| formula | space group | expt. | functional | remark | result |
|---|---|---|---|---|---|
| non-crystalline indium-germanium-tellurium-selenium (11 at.% In, 44 at.% Ge, 19 at.% Te and 26 at.% Se) | - | - | r²SCAN+rVV10 | a learned potential made the glass | density 5.373 g/cm³; Young's modulus 36.134 GPa; mean coordination 3.299; mean bond length 2.627 Å; formation energy -0.103 eV/atom |
| PdBi2 | I4/mmm | density = 11.87 g/cm³ (β, X-ray density) | rev-vdW-DF2 | - | density 11.67 g/cm³; energy above competing phases 30 meV/atom; states at Fermi level 0.44 per eV per atom |
| non-crystalline Al-Ti-La-O (cation ratio Al:Ti:La = 73:22:5) | - | - | r²SCAN+rVV10 | a learned potential made the glass | density 3.512 g/cm³; Young's modulus 128.867 GPa; mean coordination of the cations 4.926; mean bond length 1.893 Å; formation energy -3.265 eV/atom |
| AlBi2Se2BrCl4 | P-1 | - | r²SCAN+rVV10 | - | density 4.94 g/cm³; energy above competing phases -3 meV/atom; cohesive energy 3.28 eV/atom |
| InKBr2 | P21/m | - | r²SCAN+rVV10 | - | density 3.15 g/cm³; energy above competing phases 59 meV/atom; cohesive energy 2.93 eV/atom |
| MnNi2Al3 | P-3m1 | - | r²SCAN | - | density 5.55 g/cm³; energy above competing phases 59 meV/atom; cohesive energy 4.38 eV/atom; states at Fermi level 0.35 per eV per atom |
| AgPt3O | Pm | - | r²SCAN | - | density 15.89 g/cm³; energy above competing phases 128 meV/atom; cohesive energy 4.66 eV/atom; states at Fermi level 0.62 per eV per atom |
| P | C2/m | P (white, I-43m): cohesive energy = 317 kJ/mol, or 3.29 eV per atom (enthalpy of atomisation at 298 K); P (yellow (white) phosphorus, I-43m): density = 1.82 g/cm³ (293 K) | r²SCAN+rVV10 | - | density 2.90 g/cm³; cohesive energy 3.39 eV/atom; states at Fermi level 0.331 per eV per atom |